orthorhombic BaIn2GaGe [No. 44]
functional: DFT (r2SCAN)
unit cell volume: 268.5 Å³
number of formula units Z: 2

monoclinic CoFe4Ni3 [No. 5]
functional: DFT-PBEsol
cell volume: 173.0 Å³
number of atoms in the cell: 16
volume per atom: 10.81 Å³